Computed values

crystal & space group & functional & remark & result \\
\hline
Cd$_4$Pb$_2$S$_3$Se$_3$ & P3m1 & PBEsol & - & conventional cell volume (12 atoms) 350.5 Å³ \\
L12 Mn$_3$Ir & - & optB86b-vdW & - & unit-cell volume (Z = 1) 48.76 Å³ \\
cesium manganese nickel fluoride Cs$_4$Mn$_3$NiF$_{12}$ & R$\bar{3}$m & PBE+U & - & volume of the conventional unit cell (hexagonal axes) 1071 Å³; number of formula units Z 3 \\
Al$_3$In$_3$Ga$_2$P$_2$As$_6$ & Pm & PBEsol & - & unit cell volume 384.4 Å³; number of formula units Z 1 \\
Pb$_2$GeHgTe$_4$ & Cmmm & PET-MAD-S 1.6 (machine-learned potential) & - & unit-cell volume 509.2 Å³; number of formula units Z 2 \\
manganese iron oxide MnFeO$_3$ & R3c & PBEsol & not the ground state & conventional cell volume (hexagonal axes) 284.1 Å³; number of formula units Z 6 \\
Pb2AsTaO6 & Amm2 & PET-OMAD-S (machine-learned potential) & - & unit cell volume (Z = 2) 291.0 Å³ \\
In$_2$GaAs$_2$Sb & Imm2 & SevenNet-0 (machine-learned potential) & - & conventional cell volume (12 atoms) 356.3 Å³ \\
intermetallic RuCu$_3$Al$_8$ & C2 & PBE & - & volume of the conventional unit cell (24 atoms) 365.2 Å³ \\
lanthanum cadmium sulfide La$_2$CdS$_4$ & Fd$\bar{3}$m & optB88-vdW & - & unit cell volume 1644 Å³; number of atoms in the cell 56; volume per atom 29.36 Å³ \\
C$_8$H$_8$Ag$_2$N$_6$O$_7$S & Cc & r2SCAN+rVV10 & - & cell volume 1409 Å³; number of atoms in the cell 128 \\
aluminum indium nitride AlIn$_3$N$_4$ & Pm$\bar{3}$m & PBE+D3 & - & cell volume V (8 atoms) 94.82 Å³ \\
In3Al & P4/mmm & WC & - & unit cell volume 95.14 Å³; number of formula units Z 1 \\
α-Ti & P63/mmc & LDA & - & cell volume 32.22 Å³; number of atoms in the cell 2 \\
ruthenium cobalt nickel silicide RuCo$_2$NiSi$_8$ & Cm & r2SCAN & - & unit-cell volume 316.1 Å³; number of formula units Z 2; volume per atom 13.17 Å³ \\
LiCaAlP2 & Pmmm & PBE & - & unit cell volume 119.7 Å³; number of atoms in the cell 5 \\
Cd$_7$S$_4$Se$_3$ & R3m & PBEsol & - & cell volume V (hexagonal axes) 1102 Å³; number of atoms in the cell 42; volume per atom 26.24 Å³ \\
ZrNbSi2Bi2 & P4mm & r2SCAN & - & conventional cell volume 123.3 Å³; number of atoms in the cell 6 \\
intermetallic CoPd$_5$ & Cmmm & r2SCAN & - & cell volume V (12 atoms) 174.0 Å³ \\
tantalum titanium nitride TaTiN & P$\bar{3}$m1 & LAK & - & unit cell volume (6 atoms) 79.02 Å³ \\
zinc-blende GaBi & - & PBE+D3 & - & volume of the conventional unit cell (8 atoms) 263.4 Å³; volume per atom 32.92 Å³ \\
niobium ruthenium arsenide NbRuAs & P$\bar{6}$2m & r2SCAN & - & unit cell volume (Z = 3) 138.2 Å³ \\
Nb$_4$BTe$_5$ & C2/m & r2SCAN & - & unit-cell volume (Z = 2) 462.4 Å³ \\
C$_{18}$H$_{16}$Cl$_2$N$_4$O$_2$S$_2$ & P$\bar{1}$ & MACE-MPA-0+D3(BJ) (machine-learned potential) & doubtful: it relaxed to a cell whose proportions differ from the given one's by over 8% & unit cell volume (Z = 1) 503.4 Å³; volume per atom 11.44 Å³ \\
NdYI3 & C2/m & r2SCAN+rVV10 & - & cell volume (Z = 4) 758.8 Å³ \\
MgSc4Co5 & P4/mmm & r2SCAN & - & cell volume 146.3 Å³; number of atoms in the cell 10; volume per atom 14.63 Å³ \\
LuCu2 & Fd-3m & PBEsol & - & volume of the unit cell (Z = 8) 372.8 Å³ \\
Gd4AsSe3 & I4/mmm & r2SCAN & - & cell volume V (16 atoms) 398.1 Å³; volume per atom 24.88 Å³ \\
scandium hafnium titanium nitride ScHfTiN$_3$ & P3m1 & r2SCAN & - & unit cell volume 64.86 Å³; number of formula units Z 1 \\
nickel cobalt tin oxide NiCoSnO$_5$ & Cc & r2SCAN+U+rVV10 & - & volume of the conventional unit cell 332.2 Å³; number of formula units Z 4 \\
Ga2AlAs3 & P3m1 & PET-OMAD-S (machine-learned potential) & - & unit-cell volume (6 atoms) 136.7 Å³ \\
Sc$_6$N$_3$S$_2$O & C2/m & HSE06 & - & volume of the unit cell (Z = 2) 317.4 Å³; volume per atom 13.23 Å³ \\